[r²SCAN+rVV10] K2B2P2O7 (space group P-3m1): volume of the conventional unit cell = 156.0 Å³, number of atoms in the cell = 13
[AM05] Cr (space group Im-3m) (remark: doubtful): volume of the unit cell = 21.98 Å³, number of atoms in the cell = 2, volume per atom = 10.99 Å³
[r2SCAN] PbVF6 (space group R-3m, no. 166): conventional cell volume (hexagonal axes) = 311.2 Å³, number of atoms in the cell = 24
[EAM (force field)] CoPd (space group R-3m, no. 166): conventional cell volume (hexagonal axes) = 79.26 Å³, number of atoms in the cell = 6
[r2SCAN] RbLa5O5Te3 (space group P4/nmm): unit-cell volume = 672.8 Å³, number of formula units Z = 2, volume per atom = 24.03 Å³
[rev-vdW-DF2] PbWS2Se2 (space group P-3m1, no. 164): unit cell volume (Z = 1) = 133.4 Å³, volume per atom = 22.23 Å³
[PBEsol] Si2GeN4 (space group Imma, no. 74): unit cell volume = 247.7 Å³, number of atoms in the cell = 28, volume per atom = 8.848 Å³
[rev-vdW-DF2] SnSeTe (space group P-3m1): cell volume V (12 atoms) = 337.4 Å³
[r²SCAN+rVV10] Tl3In2GaI6 (space group C2/m, no. 12): cell volume V = 967.4 Å³, number of atoms in the cell = 24
[r²SCAN+rVV10] In2HfGeTe6 (space group P-62m, no. 189): volume of the conventional unit cell (10 atoms) = 332.5 Å³, volume per atom = 33.25 Å³
[SevenNet-0 (machine-learned potential)] Z phase (NbCrN): cell volume (6 atoms) = 68.37 Å³, volume per atom = 11.39 Å³
[r²SCANh] Li4MgNi3O8 (space group R-3m, no. 166): volume of the unit cell (hexagonal axes) = 395.5 Å³, number of atoms in the cell = 48
[r2SCAN] BAsO3 (space group Cc): volume of the conventional unit cell = 284.6 Å³, number of atoms in the cell = 20
[r2SCAN] KMnN2 (space group Cmce, no. 64): unit cell volume (32 atoms) = 502.4 Å³, volume per atom = 15.70 Å³
[r2SCAN] La2FeGe3 (space group Fmmm, no. 69): unit cell volume (Z = 8) = 1102 Å³
[GAM] Sn2HgSeTe2 (space group I4/mmm): volume of the conventional unit cell = 425.4 Å³, number of atoms in the cell = 12, volume per atom = 35.45 Å³
[PBEsol] rock-salt ZrN: unit cell volume = 95.18 Å³, number of formula units Z = 4
[r2SCAN] BaVN2 (space group P4/nmm, no. 129): unit-cell volume (8 atoms) = 123.4 Å³, volume per atom = 15.42 Å³
[r2SCAN] SrNa2Se2 (space group P-3m1): volume of the conventional unit cell (Z = 1) = 138.3 Å³
[PET-OMat-S (machine-learned potential)] Li2CuCl3 (space group P-3m1, no. 164): unit cell volume = 101.5 Å³, number of atoms in the cell = 6
[r2SCAN] Si3CGe2 (space group P-4m2, no. 115): volume of the conventional unit cell = 204.7 Å³, number of atoms in the cell = 12, volume per atom = 17.06 Å³
[HSE06] Ga4Al3SbAs6 (space group R3m): conventional cell volume (hexagonal axes, 42 atoms) = 997.5 Å³
[PET-OMat-S (machine-learned potential)] Ta3VIr2Co4 (space group Amm2): cell volume (20 atoms) = 274.3 Å³
[BEEF-vdW] Ba3GaAlSn2 (space group Imm2, no. 44): unit cell volume = 508.0 Å³, number of atoms in the cell = 14
[PBEsol] InAl3Sb3As (space group R3m): conventional cell volume (hexagonal axes, 24 atoms) = 691.6 Å³, volume per atom = 28.82 Å³
[r2SCAN] skutterudite CoAs3: volume of the conventional unit cell (Z = 8) = 552.3 Å³
[MACE-MPA-0 (machine-learned potential)] Mg4Zn2GeO8 (space group I4/mmm, no. 139): cell volume (Z = 2) = 312.8 Å³, volume per atom = 10.43 Å³
[r²SCAN+rVV10] DyAl2PBr6 (space group P3, no. 143): conventional cell volume = 1729 Å³, number of atoms in the cell = 60
[HSE06] TiTa2NiSi4 (space group Pmm2, no. 25): unit cell volume = 115.7 Å³, number of formula units Z = 1, volume per atom = 14.46 Å³
[r2SCAN] PbUSiO6·H2O (space group P21/c, no. 14): unit cell volume = 602.9 Å³, number of formula units Z = 4
[PET-OMat-S (machine-learned potential)] InGe (space group F-43m, no. 216): conventional cell volume (8 atoms) = 244.7 Å³
[r2SCAN] WRh2 (space group Cmcm, no. 63): cell volume V (12 atoms) = 171.3 Å³, volume per atom = 14.27 Å³